{"compound": "TlNaSe2", "space_group": "I-42d, #122", "method": "HSEsol", "calculated minimum direct band gap [eV]": 1.53, "mass per unit volume [g/cc]": 5.15, "energy above the convex hull of competing phases [meV/atom]": -7}